Calculations on half-Heusler NiTbSb with PBE (remark: other calculations of this phase find no net moment) yield a total spin moment per formula unit of 5.99 μB.
With r2SCAN, we obtain for Lu2WO3F6 (P3c1) a magnetic moment of 0.00 μB/formula unit.
Calculations on Ti7Zr3Si6 (P-62m, #189) with r2SCAN yield a total magnetic moment of 0.00 μB per formula unit.
With r2SCAN, we obtain for Sr2RhFeSn2 (P-4m2) (remark: not the ground state) a net magnetic moment of 2.85 μB per formula unit.